First-principles data

CaRhAsF (P4/nmm, No. 129), neutral As vacancy, 32-atom cell; PBEsol+DMFT; largest paramagnetic-state d-shell local moment at long times: 0.051 μ_B; maximum equal-time d-shell moment: 1.161 μ_B
antiperovskite Sr3GeO(001) slab (Pnma, No. 62), 14.1 Å film; HSE06; surface EA: 1.5 eV
titanium molybdenum gallium carbide (Ti3MoGa2C2) (P3m1, No. 156); r2SCAN; real part of the dielectric function at 633 nm: 6.5; imaginary part of the dielectric constant at a wavelength of 633 nm: 19
copper magnesium aluminum selenide (CuMg2AlSe4) (I-4, No. 82); the study of doping limits (r2SCAN+rVV10, against HSE06's band edges); E_CBM − E_pin for n-type doping: 1.05 eV; p-type pinning energy relative to the VBM: 0.60 eV; higher of the two doping limits, each measured into the gap from its band edge: 1.05 eV
orthorhombic silicon diselenide, Br-for-Se substitution; r2SCAN+rVV10 with HSE06 band edges; (+/0) CTL above the VBM: 1.47 eV; (+/0) CTL below the CBM: 1.15 eV; (0/-) CTL above the VBM: 2.02 eV; (0/-) CTL below the CBM: 0.60 eV
niobium tungsten vanadium silicide (NbWV2Si4) (Pmm2, No. 25); PBEsol; lowest optical phonon frequency at Γ (imaginary shown as negative): 73.89 cm-1
KBaYSi2O7 (P21/c, No. 14); r2SCAN; formation energy per atom: -3.2 eV atom⁻¹
Sr2Rh2Cu3 (C2/m); r2SCAN; plasma frequency ωp: 3.36 eV; root-mean-square Fermi velocity: 4.90 ×10⁵ m/s; resistivity–mean free path product (ρλ): 23.9 ×10⁻¹⁶ Ω m²; minimum plasma frequency: 2.71 eV; maximum plasma frequency: 3.94 eV; product of resistivity and electron mean free path along the most favourable axis: 17.8 ×10⁻¹⁶ Ω m²